Simulation summary

Formula & Symmetry & Case & Theory & Result \\
\hline
4H-silicon carbide & - & Al–vacancy complex (Al$_{\mathrm{Si}}$–V$_{\mathrm{C}}$) & DFT (r2SCAN) & minimum computed energy of the pair at 3.61 Å relative to the pair at its shortest separation (total charge -1) 0.56 eV \\
zinc-blende InP & F-43m & Mg on In's site next to P on In's site & DFT (r2SCAN) & minimum computed energy of the pair at 5.91 Å relative to the pair at its shortest separation (total charge +1) 0.18 eV \\